First-principles data

- cesium neodymium copper sulfide CsNd$_{2}$CuS$_{4}$ in Cmcm: r2SCAN+rVV10 electron mass (along a) 0.31 m_e, electron mass (along b) 0.95 m_e, electron mass (along c) 1.8 m_e
- bismuth magnesium palladium oxide Bi$_{2}$MgPdO$_{6}$ in P2$_{1}$/c: r2SCAN meta-GGA bulk over shear modulus 1.52, longitudinal sound speed 4.63 km/s, transverse sound speed 2.74 km/s, mean sound speed 3.04 km/s, Debye temperature 391 K, minimum lattice thermal conductivity 1.1 W/(m K)
- manganese cobalt germanide Mn$_{3}$Co$_{4}$Ge in Fmmm: PBEsol+DMFT largest lasting moment of a d shell in the paramagnet 3.362 μB, largest instantaneous moment of a d shell 3.555 μB
- BaSrCu$_{2}$Se$_{2}$F$_{2}$ in P4mm, vacant F site: r2SCAN with HSE06 band edges zero phonon line (hole capture at charge 0) 1.65 eV, relaxation energy (hole capture at charge 0) 0.58 eV, mean phonon energy (hole capture at charge 0) 21 meV, lower bound on the Huang Rhys factor (hole capture at charge 0) 27.7, classical barrier to nonradiative capture (hole capture at charge 0) 0.49 eV, emission peak if radiative (hole capture at charge 0) 1.07 eV
- magnesium titanium nitride MgTi$_{5}$N$_{6}$ in C2/m: r2SCAN meta-GGA field gradient Vzz (Mg) -0.09 ×10²¹ V/m², field gradient's asymmetry (Mg) 0.36, quadrupole coupling size (Mg) 0.448 MHz, highest NQR line (Mg) 0.131 MHz
- Ag$_{2}$CdI$_{2}$Br$_{2}$ in Pmn2$_{1}$: r2SCAN+rVV10 electrons per atom (filled shells, Br 4p) 5.6, band centre from the valence band top (filled shells, Br 4p) -2.63 eV
- lanthanum disilicate in C2/m: r2SCAN meta-GGA magnetic moment 0.00 μB/atom
- Sc-Ga compound Sc$_{3}$Ga, thin (10$\bar{1}$0)-oriented layer, with a thickness of about 11 Å: HSE12s calculated band gap 0.00 eV
- Mo-Co-Pt compound Mo$_{2}$CoPt$_{5}$ in Amm2: r2SCAN meta-GGA density of states within about 0.4 eV of the Fermi level 0.845 states/eV per atom, spin polarisation near the Fermi level -1.02 %, highest zone-centre vibration of the computed cell 209.7 cm⁻¹, largest spin moment on one atom 1.996 μB, energy of mixing from MoCo3 and MoPt3 in the P63/mmc structure -11.36 meV/atom
- CaRhPdAl5 in Imm2: r2SCAN meta-GGA plasma frequency 4.90 eV, rms Fermi velocity 6.25 ×10⁵ m/s, resistivity times mean free path 13.6 ×10⁻¹⁶ Ω m², lowest plasma frequency 4.14 eV, highest plasma frequency 5.69 eV, resistivity times mean free path along best axis 10.5 ×10⁻¹⁶ Ω m²
- monoclinic zirconium dioxide, defect pair of a substitutional Ca impurity at the Zr site and a substitutional La impurity at the Zr site: PBE0 (remark: the host may rearrange around Ca_Zr–La_Zr(+2); the host may rearrange around Ca_Zr–La_Zr(0)) transition level above valence band (+2/0) 0.73 eV
- Hf-Zr-Ti-Nb compound HfZrTiNb in P4mm: r2SCAN meta-GGA width of hyperbolic range 0.00 eV, mean interband ε2 from 800 to 2500 nm 50